DFT results

H2BOF3·H2O (P21/c, monoclinic) was studied in HSE06, where its computed energy gap equals 9.58 eV. Within r²SCAN, half-Heusler TiCoSb (F-43m, cubic) ((001) plane strained biaxially by +1.5%, remaining dimensions unchanged) is found to have a computed energy gap of 1.12 eV.